1. Mn4Co8ZnIn3 (Pm-3m): DFT (PBEsol) (remark: another spin order may be lower) magnetic moment 16.36 μB per formula unit
2. Sc4Hf8Ta4C15 (P2/c): DFT (r2SCAN) (remark: the magnetic order is undecided) magnetic moment 0.74 μB per formula unit
3. Na2NbO2(AsO4) (C2/c): DFT (r2SCAN) magnetic moment 0.00 μB per formula unit
4. Mn2FePtNi4 (P-1): HLE17 (remark: another spin order may be lower) magnetic moment 12.96 μB per formula unit
5. ThSbTe (Immm): rev-vdW-DF2 magnetic moment 0.00 μB per formula unit
6. Tl2CaTe2 (R-3m): rev-vdW-DF2 magnetic moment 0.00 μB per formula unit
7. AuCoAs (P-62m): DFT (PBE) (remark: another spin order may be lower) magnetic moment 1.00 μB per formula unit
8. FeSe (I-4m2): DFT (r2SCAN) magnetic moment 0.00 μB per formula unit